ZnP2 in Pna21 | DD-RSH-CAM | theoretical E<sub>gap</sub>: 2.16 eV; vs experiment: ZnP2 (black modification (type 2)): band gap = 1.6 eV (single crystal, 2 K, from C exciton series, E parallel to c)
Pt0.25Pd0.75S in P42/m, random alloy | HSE06 hybrid DFT | theoretical E<sub>gap</sub>: 0.96 eV
Pd<sub>4</sub>Al in I4/m, in the unit cell of Ni<sub>4</sub>Al | DFT-LDA | theoretical E<sub>gap</sub>: 0.00 eV
Zn<sub>2</sub>STe in I-42d | HSE06 hybrid DFT | theoretical E<sub>gap</sub>: 2.42 eV; vs experiment: ZnS0.5Te0.5 (alloy): band gap = 2.36 eV
Ga<sub>2</sub>N in R-3m | GGA-PBEsol | theoretical E<sub>gap</sub>: 0.00 eV
Ti4WC4N in R-3m | r2SCAN meta-GGA | theoretical E<sub>gap</sub>: 0.00 eV
Mg2C3 in C2/m | HSEsol | theoretical E<sub>gap</sub>: 2.27 eV
KZnRhF<sub>6</sub> in Imma | HSE06 hybrid DFT | theoretical E<sub>gap</sub>: 3.69 eV